Formula & Symmetry & Method & Result \\
\hline
ZnPd$_3$ & Pm$\bar{3}$m & PET-OMAD-S (machine-learned potential) & conventional cell volume 56.74 Å³; number of formula units Z 1 \\
Se5S & C2 & HSEsol & unit-cell volume (12 atoms) 316.9 Å³ \\
K2Na3Cl5 & I4/mmm & PBEsol & unit-cell volume 514.4 Å³; number of atoms in the cell 20 \\
Cd$_2$Au$_2$Np & C2/m & r²SCAN & cell volume (10 atoms) 219.5 Å³ \\
RbCaVI5Cl & P1 & r²SCAN & conventional cell volume (Z = 1) 377.0 Å³ \\
FeB-type titanium monosilicide & - & PBEsol & cell volume V 116.1 Å³; number of atoms in the cell 8 \\
GaN (gallium nitride) & - & PBEsol & unit cell volume (Z = 2) 45.49 Å³ \\
Na2BaAs4 & C2/c & r2SCAN+rVV10 & cell volume 735.6 Å³; number of atoms in the cell 28; volume per atom 26.27 Å³ \\
Al$_2$AsSb & R3m & PBE & volume of the conventional unit cell (hexagonal axes, 12 atoms) 321.9 Å³ \\
CrB-type AlHf & Cmcm & r²SCAN & volume of the unit cell (8 atoms) 150.2 Å³ \\
ZnHf$_2$N & Cmcm & r²SCAN & cell volume 239.4 Å³; number of atoms in the cell 16 \\
ZrSe$_2$ (zirconium diselenide) & P2$_1$/c & PBE+D3(BJ) & cell volume V 269.9 Å³; number of atoms in the cell 12; volume per atom 22.49 Å³ \\